- MgHf$_5$N$_6$ [C2/m]: DFT (r2SCAN) unit cell volume 273.1 Å³, number of formula units Z 2
- MgO [F$\bar{4}$3m]: revPBE volume of the conventional unit cell (Z = 4) 100.6 Å³, volume per atom 12.57 Å³
- Li$_4$FeRuO$_6$ [C2]: r2SCAN+U unit cell volume (Z = 2) 214.1 Å³
- Hf$_4$Zr$_2$C$_3$N$_3$ [C2/m]: DFT (LDA) conventional cell volume (24 atoms) 281.7 Å³